DFT results

- In$_{3}$Na$_{2}$Br$_{4}$Cl (C2/m): BLYP volume of the conventional unit cell (20 atoms) 695.4 Å³
- CuInO$_{5}$As (C2/c): r²SCAN volume of the conventional unit cell 406.4 Å³, number of formula units Z 4
- Pt$_{2}$Ti$_{2}$GeSi (R3m): GGA-PBEsol volume of the conventional unit cell (hexagonal axes, 18 atoms) 304.8 Å³, volume per atom 16.93 Å³
- Cr$_{2}$K$_{4}$Rb$_{2}$O$_{7}$ (P2$_{1}$/c): PBE+U volume of the conventional unit cell 593.4 Å³, number of formula units Z 2
- InLuO$_{3}$ (I4/mcm): GGA-PBE volume of the conventional unit cell 266.4 Å³, number of formula units Z 4
- Eu$_{5}$Li$_{2}$O$_{8}$ (C2/m): r²SCAN volume of the conventional unit cell (30 atoms) 394.5 Å³, volume per atom 13.15 Å³
- pyrochlore Hf$_{2}$Sm$_{2}$O$_{7}$: r²SCAN volume of the conventional unit cell 1185 Å³, number of atoms in the cell 88
- Ni8Pd2Al5Ga (I4/mmm): PET-OMat-S (machine-learned potential) volume of the conventional unit cell 392.8 Å³, number of atoms in the cell 32